{"formula": "Sc2HfRh3", "sg": "P4/mmm", "xc": "r2SCAN meta-GGA", "average QTAIM atomic volume of Sc [Å3]": 10.3, "average QTAIM atomic volume of Hf [Å3]": 12.9, "average QTAIM atomic volume of Rh [Å3]": 22.6}